At the PET-OMAD-S (machine-learned potential) level, ordered CaS0.5Te0.5 [R-3m] shows a shear modulus (Hill average) of 32.26 GPa, a Young's modulus (Hill average) of 79.43 GPa, an elastic constant C11 of 89.05 GPa, an elastic constant C12 of 26.52 GPa, an elastic constant C13 of 32.23 GPa and an elastic constant C33 of 83.09 GPa.
At the PET-OMAD-S (machine-learned potential) level, La1 P2 Ti1 [R-3m] shows a shear modulus (Hill average) of 56.40 GPa, a Young's modulus (Hill average) of 141.8 GPa, an elastic constant C11 of 169.2 GPa, an elastic constant C12 of 58.38 GPa, an elastic constant C13 of 65.13 GPa and an elastic constant C33 of 162.2 GPa.
At the PET-OMat-S (machine-learned potential) level, In2 P3 S3 Tl3 [Pmm2] shows a shear modulus (Hill average) of 13.67 GPa, a Young's modulus (Hill average) of 35.37 GPa, a highest zone-centre vibration of the computed cell of 316.3 cm⁻¹, an energy of mixing from In5P3S3 and Tl5P3S3 in the Pmm2 structure of 9.423 meV/atom, a Poisson's ratio (Hill average) of 0.294 and a longitudinal speed of sound in a polycrystal of 2.956 km/s.
At the MACE-MPA-0 (machine-learned potential) level, Cs1 Hg1 [P-1] shows a shear modulus (Hill average) of 2.49 GPa, a Young's modulus (Hill average) of 6.44 GPa, a Poisson's ratio (Hill average) of 0.294, a longitudinal speed of sound in a polycrystal of 1.266 km/s, a transverse speed of sound in a polycrystal of 0.684 km/s and an elastic Debye temperature of 60.87 K.
According to LDA, CsLi3Br4 [Pm-3m] has a shear modulus (Hill average) of 9.54 GPa, a Young's modulus (Hill average) of 24.96 GPa, a highest zone-centre vibration of the computed cell of 198.3 cm⁻¹, a Poisson's ratio (Hill average) of 0.308, a longitudinal speed of sound in a polycrystal of 3.223 km/s and a transverse speed of sound in a polycrystal of 1.696 km/s.
According to PBEsol, mercury sulfide [I-4m2] has a shear modulus (Hill average) of 15.83 GPa, a Young's modulus (Hill average) of 43.67 GPa, a Poisson's ratio (Hill average) of 0.379, a longitudinal speed of sound in a polycrystal of 3.278 km/s, a transverse speed of sound in a polycrystal of 1.446 km/s and an elastic Debye temperature of 165.1 K. In the lab, HgS (cinnabar, P3121) shows a longitudinal speed of sound of 2.4 km/s and a transverse speed of sound of 1.27 km/s. In the lab, HgS (phase not stated) shows a Debye temperature of 152 K (calorimetric, extrapolated to 0 K).
According to r2SCAN, calcite-type lutetium borate has a shear modulus (Hill average) of 70.51 GPa, a Young's modulus (Hill average) of 184.5 GPa, an elastic constant C11 of 300.8 GPa, an elastic constant C12 of 126.7 GPa, an elastic constant C13 of 113.0 GPa and an elastic constant C33 of 184.2 GPa.
According to PET-OMAD-S (machine-learned potential), Ga3GeSe2 [Immm] has a shear modulus (Hill average) of 30.92 GPa, a Young's modulus (Hill average) of 79.47 GPa, a Poisson's ratio (Hill average) of 0.285, a longitudinal speed of sound in a polycrystal of 4.072 km/s, a transverse speed of sound in a polycrystal of 2.232 km/s and an elastic Debye temperature of 274.8 K.